DFT results

We ran r²SCAN+rVV10 on Fm-3m Au(110) on P-4m2 AlGaAs2(100) [zincblende (110)] (remark: this method failed a lab check: work of separation) and found that its ideal work of separation (W_sep) is 1.48 J m⁻².
We ran DD-RSH-CAM on the point defect V_S in Ba₂P₂S₆ (space group P2₁/c) (reduced coordinates (0.31, 0.53, 0.25), position 4e) and found that its ε(+2/+1) − Ev is 0.73 eV, its Ec − ε(+2/+1) is 4.35 eV, its ε(+1/0) − Ev is 1.24 eV and its Ec − ε(+1/0) is 3.83 eV.